Simulation summary

With PET-MAD-S 1.6 (machine-learned potential), we obtain for Ra2IBr7 [P1] a cell volume V (10 atoms) of 366.1 Å³.
Calculations on Al6Cu2Rh [C2/m] with r2SCAN yield a cell volume V (Z = 2) of 294.5 Å³.
With revPBE, we obtain for Ni4VSi10 [R-3m] a cell volume V (hexagonal axes, 45 atoms) of 632.3 Å³ and a volume per atom of 14.05 Å³.
Calculations on PbCa [P4/mmm] with PBEsol yield a cell volume V of 57.33 Å³, a number of formula units Z of 1 and a volume per atom of 28.67 Å³.
With r2SCAN, we obtain for SrRh2B2 [Fddd] a cell volume V (40 atoms) of 603.2 Å³ and a volume per atom of 15.08 Å³.
With PBEsol, we obtain for B2 YZn a cell volume V (2 atoms) of 43.56 Å³.
Calculations on Mo3S4 [R-3] with non-SCC DFTB+LJ (tight binding) (remark: doubtful: it relaxed to a cell whose proportions differ from the given one's by over 8%) yield a cell volume V (hexagonal axes, 42 atoms) of 906.9 Å³ and a volume per atom of 21.59 Å³.
With r2SCAN, we obtain for Au3FeTi4 [P4/mmm] a cell volume V of 126.1 Å³ and a number of atoms in the cell of 8.